First-principles data

Crystal; Space group; System; Functional; Remark; Result
YNi2In2; P4/nmm; -; DFT (r2SCAN); -; "average Y Bader charge 1.74 e; average Ni Bader charge -0.72 e; average In Bader charge -0.15 e"
La3Al4Si4; Immm; -; DFT (r2SCAN); -; electronic density of states at the Fermi level N(EF) 0.52 per eV per atom
Pd2CuAl; P4/mmm; -; DFT (r2SCAN); -; worst-axis ρ0λ 22.1 ×10⁻¹⁶ Ω m²
YCo2Sn; Fm-3m; -; DFT (PBEsol); -; softest optical mode frequency at q = 0 (negative if unstable) 157.2 1/cm
MgIn5Se8; F-43m; -; r2SCAN+rVV10; -; "L* value 55; CIELAB a* -2; colour coordinate b* -7; C* (CIELAB color) 7"
Zr3NbN4; Pmm2; -; AM05; doubtful: it includes the strain energy of another functional's geometry; E_f -1.9 eV atom⁻¹
PtCoO2 on Ga2AsSb(001); -; -; DFT (r2SCAN); -; interface energy per unit area -1.88 J m-2
Ba2AlTaO6; Fm-3m; -; DFT (r2SCAN); -; E_f -3.3 eV atom⁻¹
Na3In2Hf4N8F; P-3m1; (0001) face; DFT (r2SCAN); -; γ_surf 1.1 J m-2
EuPdTl2; Cmcm; -; DFT (r2SCAN); -; "average Eu Bader charge 1.31 e; average Pd Bader charge -0.74 e; average Tl Bader charge -0.28 e"
GaAlCrF6; C2; -; r2SCAN+U; -; "dNN(Al–F) 1.79 Å; dNN(Cr–F) 2.00 Å; dNN(Ga–F) 2.34 Å"
Ti3NiGe2Si2; Pm; vanadium at the Ti position (6-fold site), 1 in 12; DFT (r2SCAN); -; density of states within about 0.4 eV of the Fermi energy 0.541 states/eV per atom